DFT results

According to MACE-MPA-0 (machine-learned potential), Ga3AsP2O12 (space group C2) has a unit cell volume of 510.8 Å³ and a number of atoms in the cell of 36.
According to rigid-ion Morse (force field), MgTiGe2O7 (space group C2) has a unit cell volume of 260.3 Å³, a number of atoms in the cell of 22 and a volume per atom of 11.83 Å³.